r²SCAN gives Ag2GaLa (Amm2) a stiffness coefficient c11 of 98.7 GPa, a stiffness coefficient c12 of 64.6 GPa, a stiffness coefficient c13 of 53.2 GPa, a stiffness coefficient c22 of 118 GPa, a stiffness coefficient c23 of 48.9 GPa and a stiffness coefficient c33 of 106 GPa.